Simulation summary

Q: What does GGA-PBEsol give for GaCuAg$_2$F$_6$ (C2/m, No. 12)?
A: The unit cell volume is 269.0 Å³ and the number of atoms in the cell is 20.